Computed values

Ba4Fe2S4I5 in I4/m
functional: r2SCAN+rVV10
magnetic moment per atom: 0.0 μB per atom

TaV6Ru5 in Immm
functional: r2SCAN+SOC
Ta orbital moment for magnetization along the b axis: -0.010 Bohr magnetons
Ta orbital moment for magnetization along the c axis: -0.009 Bohr magnetons

SrCa2Te3 in P-3m1
functional: GAM
Debye temperature from elastic constants: 218.5 K

Ba2Ga2Ge in C2/m
functional: r2SCAN meta-GGA
average net Bader charge per Ba atom: 1.17 e
average net Bader charge per Ga atom: -0.66 e
average net Bader charge per Ge atom: -1.04 e

ZrAuZnSn in Pmmm
functional: r2SCAN meta-GGA
C44: 58.0 GPa
C55: 54.3 GPa
C66: 65.4 GPa

MgCdInCl5 in C2/c
functional: r2SCAN+rVV10
Vzz at the In nucleus: 5.11 ×10²¹ V/m²
In-site field-gradient asymmetry parameter: 0.15
In quadrupolar coupling constant CQ (absolute value): 95.5 MHz
highest nuclear quadrupole resonance frequency of indium: 15.9 MHz

ZrNbMn4 in F-43m, spins up-up-down-down
functional: rev-vdW-DF2
magnetic moment per atom: 0.0 μB per atom

SnO in Cmce
functional: BSE on r2SCAN
linear dichroism in O K-edge XAS: 0.86 Mb
BSE depth of the lowest-energy O K-edge XAS peak below the CBM: -0.4 eV

CoSbSe3 in Pnma
functional: r2SCAN+rVV10
Vzz at the Co nucleus: -2.18 ×10²¹ V/m²
Co-site field-gradient asymmetry parameter: 0.26
Co quadrupolar coupling constant CQ (absolute value): 22.1 MHz
highest nuclear quadrupole resonance frequency of cobalt: 4.71 MHz
Vzz at the Sb nucleus: -19.1 ×10²¹ V/m²
Sb-site field-gradient asymmetry parameter: 0.22

WMo2O6 in P4_2/mnm
functional: r2SCAN meta-GGA
volume per atom: 11 Å³/atom

CdSnSbP in I2_12_12_1, electron carriers
functional: r2SCAN+SOC
remark: The undoped crystal's own electrons and holes change the coefficient by 10 μV/K or more up to 10¹⁸ per cm³ at 600 K and up to 10¹⁹ at 900 K, and the second set's often at heavier doping and lower temperature too. Those values hang on the gap, and on giving electrons and holes the same relaxation time. r2SCAN usually makes a gap too narrow. HSE06 gives these bands a gap of 0.28 eV
Seebeck coefficient at 900 K and a carrier concentration of 1e+18 cm⁻³: -82 uV/K
Seebeck coefficient at 900 K and a carrier concentration of 1e+19 cm⁻³: -138 uV/K
Seebeck coefficient at 900 K and a carrier concentration of 1e+20 cm⁻³: -131 uV/K

MgAl2Si6O16 in P1, holes
functional: r2SCAN+SOC
remark: The holes are so heavy that they may hop rather than move in bands, which the calculation assumes
Seebeck coefficient at 600 K and a carrier concentration of 1e+18 cm⁻³: 778 uV/K
Seebeck coefficient at 600 K and a carrier concentration of 1e+19 cm⁻³: 579 uV/K
Seebeck coefficient at 600 K and a carrier concentration of 1e+20 cm⁻³: 381 uV/K
Seebeck coefficient at 600 K and a carrier concentration of 1e+21 cm⁻³: 184 uV/K

YPd2GaSi in P4/nmm
functional: r2SCAN meta-GGA
modulus of elasticity in shear: 42.5 GPa
tensile modulus: 115 GPa
Poisson ratio (ν): 0.35
density: 7.52 g/cm3
modulus of hydrostatic compression: 131 GPa
universal anisotropy factor AU: 0.30

Zn2GaSbO6 in R3
functional: r2SCAN meta-GGA
main Raman peak position: 717 cm-1
area percentage of the strongest Raman peak: 60
differential Raman cross section per unit volume of the strongest line: 200 ×10⁻⁹ per cm per sr
total Raman scattering efficiency: 330 ×10⁻⁹ per cm per sr
average electronic dielectric constant: 4.26

BaHo2PdO5 in P4/mbm
functional: r2SCAN meta-GGA
bulk modulus B0: 153 GPa

a-GeO2, point defect Cl_{O}
functional: HSE06 hybrid DFT
remark: this method failed its lab check; a learned potential made the glass; the carrier often lies away from the defect
SD of the (+1/0) level above EV over sites: 0.26 eV
SD of the (0/-1) level above EV over sites: 0.25 eV
SD of the (+1/-1) level above EV over sites: 0.20 eV

Rb2AuPuO6 in I4/mmm
functional: r2SCAN meta-GGA
NN Pu–O separation: 1.83 Å
NN Au–O separation: 1.98 Å
NN Rb–O separation: 2.95 Å

MgP2 in Cmce
functional: r2SCAN meta-GGA
average net Bader charge per Mg atom: 1.64 e
average net Bader charge per P atom: -0.82 e

Pm2TeS2 in P-3m1
functional: r2SCAN+rVV10
average Bader volume of Pm: 19.4 Å^3
average Bader volume of Te: 43.7 Å^3
average Bader volume of S: 29.2 Å^3

Lu2O2Se in P-3m1
functional: HSE06 hybrid DFT
theoretical smallest direct band-gap energy Eg,dir: 3.11 eV
theoretical Eg (with SOC): 2.86 eV
theoretical direct gap Eg,dir with spin-orbit coupling included: 2.95 eV

BaAgBiSe3 in P2_1/m
functional: HSE06 hybrid DFT
theoretical band gap: 1.6 eV

OsRuFe2P8 in C2/m, +2% uniaxial strain along [001]
functional: HSE06 hybrid DFT
lowest zone-center optical phonon frequency (negative if imaginary): 122.2 cm-1

hexagonal SrAgP (10-12) with a tetragonal Mn3Ga (112) overlayer
functional: r2SCAN+rVV10
remark: this method failed a lab check: work of separation
interface separation energy: 1.82 J/m2

Ni2PtSi in Fmmm
functional: r2SCAN meta-GGA
unscreened Drude plasma energy: 1.86 eV
lowest principal unscreened plasma frequency: 1.63 eV
energy of the lowest plasmon mode: 19.39 eV
plasmonic quality factor −ε1/ε2 at 633 nm: 0.16
percentage of solar radiation absorbed by an opaque slab: 39 %
T_vis of a 10 nm film: 18 %